At the r2SCAN meta-GGA level, Sc3TiCu4 (P4/mmm) shows a magnon bandwidth W of 153 meV.